Simulation summary

1. AgRe4O8F13 (C2): r2SCAN+rVV10 principal EFG component Vzz at the Ag site -1.91 ×10²¹ V/m², quadrupole asymmetry parameter for silver 0.04
2. HoIrIn intermetallic (P-62m), (10-10)-oriented surface, top layer Ho, then Ir: r2SCAN E_surf 1.41 J m-2
3. ytterbium nickel arsenide (Yb2Ni12As7) (P-6): r2SCAN ρλ figure of merit along the worst transport axis 28.9 ×10⁻¹⁶ Ω m²
4. SrAu2Sn2 intermetallic (P2_1/m): r2SCAN elastic constant C11 82.7 GPa, elastic constant C12 51.7 GPa, elastic constant C13 70.9 GPa, elastic constant C22 89.6 GPa, elastic constant C23 59.9 GPa, elastic constant C33 98.1 GPa
5. Mg0.233Ca0.767CN2 (R-3m), chemically disordered alloy: HSE06 gap from the valence-band maximum to the conduction-band edge at zone-boundary k = (0.5, 0, 0.5) 5.25 eV, conduction band edge near k = (0.46, 0, 0.84) relative to the VBM 5.34 eV
6. yttrium iridium gold carbide (Y2IrAuC) (P4/mmm): r2SCAN CIELAB lightness L* 74, colour parameter a* 3, colour coordinate b* 4, metric chroma C*ab 5
7. BaAgGaSn2 intermetallic (I4mm): WC ΔHf -0.51 eV per atom
8. thallium cerium uranium sulfide (Tl3Ce2US6) (C2/m): r2SCAN+rVV10 convex hull distance ΔE_hull 44 meV/atom, crystal binding energy relative to isolated atoms 4.91 eV per atom, D_calc 6.59 g/cm³
9. BaAl(BO3)F2 (BABF) (P-62c), europium on the barium site (Eu_Ba): r2SCAN with HSE06 band edges (+/0) defect level above the top of the valence band 2.82 eV, (+/0) defect level below the bottom of the conduction band 5.48 eV
10. GdMoO4Br (P-1): r2SCAN electron effective mass mn* (density of states) 1.3 m_0, effective density of states for electrons at room temperature 3.8e+19 cm^-3, energy separation to the next conduction band of the same spin 0.19 eV, energy offset to the CBM of the other spin channel 0.03 eV, hole mass 1.2 m_0, valence band DOS mass 4.1 m_0
11. Na4MoO2N2 (P-1): r2SCAN Froehlich coupling parameter of the electron polaron 2.83, electron polaron binding energy Ep 148 meV, effective mass of the electron polaron 1.6 m_0, Fröhlich electron-phonon coupling parameter for holes 9.01, average longitudinal optical (LO) phonon energy 50 meV
12. Cs2Zn3SiAs4 (C222): r2SCAN+rVV10 atomic volume 25.1 Å³ per atom
13. HoAu3 intermetallic (Pmmn): PBE ΔHf -0.73 eV per atom
14. strontium zinc phosphide (Sr2ZnP2) (Ibam), chromium on the zinc site (Cr_Zn): r2SCAN+rVV10 with HSE06 band edges (remark: further charges may be stable) full width at half maximum of the emission band at room temperature for electron capture at charge +1 0.30 eV
15. lithium lanthanum arsenide (Li3LaAs2) (P-3m1): r2SCAN (remark: without LO-TO splitting) highest phonon wavenumber at q = 0 (without LO–TO splitting) 410 cm-1
16. (COS)(CO2)5 (Pc): HSE06 computed VBM–CBM gap 6.12 eV
17. LaPt2GeSb (P2_1/m): r2SCAN (remark: metallic, and in good metals electrons carry most of the heat) K/μ 3.65, longitudinal wave velocity 3.89 km/s, shear sound velocity 1.74 km/s, mean acoustic wave velocity 1.97 km/s, TD 212 K, minimum lattice thermal conductivity 0.54 W/(m K)
18. lanthanum zinc antimonide (La2ZnSb4) (P-4m2): the Boltzmann equation for a metal (r2SCAN, scaled by Ziman's formula, with PBEsol's spin-orbit correction) phonon-limited resistivity at 77 K from the Ziman formula (r2SCAN, including any spin-orbit correction) 9.07 μΩ cm
19. mercury zinc sulfide (HgZnS2) (Pmn2_1), sulfur interstitial (S_i), optimal growth conditions for forming the defect: r2SCAN with HSE06 band edges E_form at the VBM (q = +2) 0.82 eV, E_form at the VBM (q = +1) 1.19 eV, E_form at the VBM (q = 0) 1.66 eV, E_form at the VBM (q = -1) 3.84 eV, E_form at the VBM (q = -2) 5.52 eV
20. InSbSe4 (P2/m): r2SCAN+rVV10 principal EFG component Vzz at the In site 2.32 ×10²¹ V/m², quadrupole asymmetry parameter for indium 0.27, magnitude of e²qQ/h at the In site 43.3 MHz, highest nuclear quadrupole resonance frequency of indium 7.17 MHz, principal EFG component Vzz at the Sb site -3.34 ×10²¹ V/m², quadrupole asymmetry parameter for antimony 0.08
21. Rb2HgNpBr6 (R-3): HSE06 computed VBM–CBM gap 1.76 eV
22. Cs2VBr5Cl (Fmm2): HSE06 computed Eg (direct) 1.77 eV
23. beta-K2SO4-type barium orthosilicate, barium vacancy migration, ion charge: 2, path: the easiest: r2SCAN on a learned potential's paths migration barrier Em 1.64 eV
24. Cs2CrH4F10 (P2_1/c): r2SCAN+U (remark: without LO-TO splitting) highest phonon wavenumber at q = 0 (without LO–TO splitting) 3351 cm-1